Compound, Symmetry, Method, Result
TlAgCs2Cl6, #123, SevenNet-0 (machine-learned potential), unit-cell volume 320.7 Å³; number of formula units Z 1
Sn2C3Si3, P3m1, PBEsol, volume of the conventional unit cell 135.8 Å³; number of atoms in the cell 8
ZnBi2SnO6, R3, MACE-MPA-0 (machine-learned potential), unit cell volume (hexagonal axes) 420.6 Å³; number of formula units Z 3
ZnK4Sb2, #166, SCAN+rVV10, "unit cell volume (hexagonal axes, 21 atoms) 875.9 Å³"
CsMnI2Br, I4cm, r2SCAN+U+rVV10, conventional cell volume (Z = 4) 753.2 Å³; volume per atom 37.66 Å³
Sr4Zn2As2BiSb, #8, PET-OMat-S+D3(BJ) (machine-learned potential), volume of the unit cell (20 atoms) 592.2 Å³
Sr4H4I3Br, #99, r2SCAN+rVV10, unit cell volume 296.8 Å³; number of atoms in the cell 12
Zn3Ni2V, #123, PBEsol, unit cell volume 72.20 Å³; number of atoms in the cell 6